Ag1 Nd3 Se7 Si1 (P6₃, hexagonal) by r2SCAN+rVV10 → atomic volume 24.7 Å^3/atom
sarcopside-type ferrous phosphate, at 600 K by r2SCAN+U → upper cut-off frequency enclosing 50% of the integrated spectral thermal conductivity κ(ω) 63 cm⁻¹, upper cut-off frequency enclosing 90% of the integrated spectral thermal conductivity κ(ω) 183 cm⁻¹
Co4 Cu3 (I4/mmm, tetragonal), -2% uniaxial strain along [100] by MEAM (force field) → atomic volume 11.4 Å^3/atom
La1 Nb3 O12 Sr3 Ti1 (13-41) (R-3m, rhombohedral) by r2SCAN → surface formation energy 1.31 J/m2